formula  symmetry  case  functional  result
triclinic C16H28Cu4I4N4O2S2  P-1  -  r²SCAN+rVV10  number of electrons in occupied 5p states per I atom 5.5; occupied I 5p band centre relative to the VBM -2.55 eV
NbRuCo2  P4/mmm  +4.5% shear strain between [001] and [110]  DFT-r2SCAN  lowest zone-center optical phonon frequency (negative if imaginary) 159.6 1/cm
hexagonal ZrTiSbP  P63mc  -  DFT-r2SCAN  (1/ρ)(dρ/dT) at room temperature 0.39 % per K; volume resistivity at 77 K 3.7 uOhm cm; electrical resistivity ρ at room temperature of a 8 nm wire oriented along the most favourable of the three axes 68 uOhm cm; current-weighted average electron MFP ⟨ℓ⟩ at room temperature 13 nm; τ_Drude (300 K) 29 fs; electronic thermal conductivity from the Wiedemann–Franz law at room temperature 22 W/(m·K)
β-KBiS2  -  at T = 300 K  r²SCAN+rVV10  frequency at 50% cumulative lattice thermal conductivity for 100 nm grains 69 1/cm; frequency at 90% cumulative lattice thermal conductivity for 100 nm grains 146 1/cm